Calculated properties

[r2SCAN+rVV10 with HSE06 band edges] Tl(101̄0)/single-layer MoSSe (S side down) (remark: this method failed a lab check: a barrier's change between two contacts, against spectra): electron barrier = 0.187 eV, hole barrier = 1.76 eV
[r2SCAN+rVV10 with HSE06 band edges] W₅Si₃(100) contact on MnF₂(100) (remark: this method failed a lab check: a barrier's change between two metals on one substrate): electron barrier = 2.34 eV, hole barrier = 2.48 eV